Computed values

formula, symmetry, case, theory, remark, result, expt.
Ba6InN, C2/m, -, r2SCAN+rVV10, -, density of states at the Fermi energy 0.55 per eV per atom, -
Pnma GeS(001) on I4/mmm CsAuCl3(112), -, -, r2SCAN+rVV10 with HSE06 band edges, -, valence-band edge of the film above that of the substrate 0.95 eV; conduction-band edge of the film above that of the substrate 1.80 eV, -
AlAg3Te4, I-42m, -, r2SCAN+rVV10, "metallic, and in good metals electrons carry most of the heat", "Pugh's ratio B/G 8.68; longitudinal speed of sound 3.12 km/s; transverse speed of sound 0.99 km/s; average sound velocity 1.12 km/s; Debye temp. 107 K; κ_L,min 0.29 W/m·K", -
Ag4Au, I4/m, at 10 GPa, r2SCAN, without LO-TO splitting, highest Γ-point phonon frequency 178 cm^-1, -
Ag3HfSc4, P4/mmm, -, r2SCAN, -, Sc 3d electron count per atom (filled states) 1.8; occupied Sc 3d band center relative to the Fermi level -1.44 eV; Hf 5d electron count per atom (filled states) 3.2; occupied Hf 5d band center relative to the Fermi level -1.00 eV; Ag 4d electron count per atom (filled states) 9.7; occupied Ag 4d band center relative to the Fermi level -5.32 eV, -
InGaO2, R-3m, electrons, r2SCAN + spin-orbit coupling, "The undoped crystal's own electrons and holes change the coefficient by 10 μV/K or more up to 10²⁰ per cm³ at 300 K, up to 10²⁰ at 600 K and up to 10²⁰ at 900 K, and the second set's often at heavier doping and lower temperature too. Those values, of which some even have their sign reversed, hang on the overlap, and on giving electrons and holes the same relaxation time. r2SCAN can close a real gap. HSE06 gives these bands a gap of 0.05 eV", (S²σ/τ)_max at T = 300 K 15 ×10¹⁰ W/(m K² s); (S²σ/τ)_max at T = 600 K 53 ×10¹⁰ W/(m K² s); (S²σ/τ)_max at T = 900 K 100 ×10¹⁰ W/(m K² s), -
V3Mg2Ca3O12, I41/acd, -, r2SCAN+U shifted to the HSE06 gap, -, theoretical absorption onset energy minus bandgap 0.08 eV; direct absorption edge (α = 10 μm⁻¹) 5.32 eV; direct optical absorption coefficient α at λ = 589 nm 0.13 per μm; theoretical maximum power conversion efficiency of a 0.5 μm thick solar cell from direct absorption 10.7 %, -
Mg2Rh3Ge, P-3m1, -, r2SCAN, -, "absorption cross section per particle volume (C_abs/V) for a small sphere immersed in water, 400 to 700 nm 17 μm²/μm³; absorption cross section per particle volume (C_abs/V) for a small sphere immersed in water, 700 to 1350 nm 6.1 μm²/μm³", -
SbPoCl, P63mc, at 300 K, r2SCAN+rVV10, -, median mean free path Λ of thermal energy carriers 13 nm; median group velocity of heat-carrying phonons 1.4 km/s; median lifetime of heat-carrying phonons 9.2 ps, -
MnBaKCsBr6, P3m1, -, r2SCAN, doubtful, orientationally averaged effective hole mass (harmonic average) 2.330 mₑ, -
SrLaAgSe3, Pnma, at 300 K, r2SCAN+rVV10, -, cubic force at classical thermal amplitudes (% of harmonic) 22; % of heat-carrying phonon scattering from 4ph processes 7; tunnelling contribution as a percentage of thermal conductivity 12, -
C4H10Cl4NbS2, P21, -, r2SCAN+rVV10, -, energy above the convex hull 35 meV atom⁻¹; atomization energy per atom 3.97 eV atom⁻¹; calculated density 2.05 g cm⁻³, -
Ni2SbP, P21/m, -, r2SCAN+rVV10, -, calculated density 7.52 g cm⁻³; ΔE vs. competing phases 58 meV atom⁻¹; atomization energy per atom 4.38 eV atom⁻¹; total density of states (TDOS) at E_F 0.47 per eV per atom, -
ordered MgTe0.8S0.2, I-4m2, holes, HSE06 + spin-orbit coupling, -, "Seebeck coefficient (1e+18 cm⁻³ doping, 600 K) 616 μV/K; Seebeck coefficient (1e+19 cm⁻³ doping, 600 K) 420 μV/K; Seebeck coefficient (1e+20 cm⁻³ doping, 600 K) 240 μV/K; Seebeck coefficient (1e+21 cm⁻³ doping, 600 K) 102 μV/K", -
Pb2CaI6, C2/m, -, rVV10, -, orientationally averaged effective hole mass (harmonic average) 0.703 mₑ; G_VRH 7.50 GPa; polycrystalline Young's modulus (Hill) 19.55 GPa; Hill-averaged Poisson ratio 0.304, -
Au2PdBa6, Pnnm, -, r2SCAN, -, "bare plasma frequency ω_pl 1.69 eV; RMS Fermi velocity 2.81 ×10⁵ m/s; product of resistivity and mean free path 51.9 ×10⁻¹⁶ Ω m²; ħω_p,min 1.48 eV; max. plasma freq. 1.84 eV; ρ_0λ along the best axis 45.1 ×10⁻¹⁶ Ω m²", -
Yb2TbPrS6, P21/m, -, HSE06, 4f moments left out, maximum absolute local magnetic moment on Yb (atomic-sphere integration) 0.97 μB, -
NbCu3Se2S2, Cmm2, fluorine dopant on a selenium site, r2SCAN with HSE06 band edges, -, (+/0) CTL above the VBM 1.52 eV; (+/0) CTL below the CBM 0.80 eV; (0/−) CTL above the VBM 2.26 eV; (0/−) CTL below the CBM 0.06 eV, -
LaTeCl, Pnma, -, HSE06+D3, -, theoretical energy gap 1.42 eV, -
FeCoSi, P-62m, -, r2SCAN with spin-orbit coupling in second variation, -, μ_orb of the most magnetic atom (r2SCAN) 0.053 μB, -
BaZnZr2N4, Cmcm, holes, r2SCAN + spin-orbit coupling, "The undoped crystal's own electrons and holes change the coefficient by 10 μV/K or more up to 10¹⁹ per cm³ at 900 K, and the second set's often at heavier doping and lower temperature too. Those values hang on the gap, and on giving electrons and holes the same relaxation time. r2SCAN usually makes a gap too narrow. HSE06 gives these bands a gap of 1.49 eV", "Seebeck coefficient (1e+18 cm⁻³ doping, 600 K) 706 μV/K; Seebeck coefficient (1e+19 cm⁻³ doping, 600 K) 510 μV/K; Seebeck coefficient (1e+20 cm⁻³ doping, 600 K) 314 μV/K; Seebeck coefficient (1e+21 cm⁻³ doping, 600 K) 134 μV/K", -
LaSbO4, I41/a, -, SevenNet-l3i5+D3(BJ) (machine-learned potential), -, lowest Γ-point phonon frequency excluding acoustic modes (imaginary reported as negative) 76.58 cm^-1, -
γ-TiAl, P4/mmm, -, PET-OMat-S (machine-learned potential), -, elastic constant C44 115.2 GPa; Hill-averaged Poisson ratio 0.263; isotropic aggregate V_P 7.103 km/s; aggregate shear-wave velocity V_S 4.030 km/s; θ_D^el 526.9 K, "TiAl (γ, P4/mmm): Poisson's ratio = 0.238"
Pd3RhSi4, Pm, -, r2SCAN, -, intensity reflection coefficient at 450 nm 48 %; intensity reflection coefficient at 550 nm 45 %; intensity reflection coefficient at 633 nm 46 %; intensity reflection coefficient at 650 nm 46 %, -
AlZn2PdY4 (10-10) surface, R-3m, 4.3 Å film, PET-OMat-S (machine-learned potential), -, surface energy per unit area 1.07 J/m2, -
CuAsO4, C2/m, at 600 K, r2SCAN+rVV10, -, frequency at which the normalised accumulated lattice thermal conductivity for 100 nm crystallites reaches 50% 150 cm^-1; frequency at which the normalised accumulated lattice thermal conductivity for 100 nm crystallites reaches 90% 370 cm^-1, -
Pd9V2Ti, P4/mmm, -, r2SCAN, -, EFG V_zz (Ti) -0.44 ×10²¹ V/m²; EFG asymmetry parameter η at the Ti site 0.00; Ti quadrupolar coupling magnitude 2.60 MHz; highest-frequency Ti NQR line 0.557 MHz; EFG V_zz (V) -0.23 ×10²¹ V/m²; EFG asymmetry parameter η at the V site 0.00, -
ScAgTe2, R-3m, -, r2SCAN+rVV10, -, mean Bader charge on silver atoms 0.32 e; mean Bader charge on scandium atoms 1.69 e; mean Bader charge on tellurium atoms -1.00 e, -
PtRuCoTa, Pmmm, -, r2SCAN, -, volume scaling exponent of the magnetic moment 1.90; inverse volume compressibility 253 GPa, -
NiAs-type BaO, -, carbon dopant on an oxygen site, HSE06, -, (+/0) CTL above the VBM 2.12 eV; (+/0) CTL below the CBM 1.68 eV; (0/−) CTL above the VBM 2.80 eV; (0/−) CTL below the CBM 1.01 eV; (−/2−) CTL above the VBM 3.51 eV; (−/2−) CTL below the CBM 0.30 eV, -
BeLaCsSe3, Cmcm, -, r2SCAN+rVV10, -, heat of formation -1.65 eV atom⁻¹, -
HgCuSBr, Pmma, -, r2SCAN+rVV10, -, Cu 3d electron count per atom (filled states) 9.8; centroid of the occupied Cu 3d PDOS (E_VBM = 0) -1.48 eV; Hg 5d electron count per atom (filled states) 9.9; centroid of the occupied Hg 5d PDOS (E_VBM = 0) -7.33 eV; S 3p electron count per atom (filled states) 4.8; centroid of the occupied S 3p PDOS (E_VBM = 0) -4.35 eV, -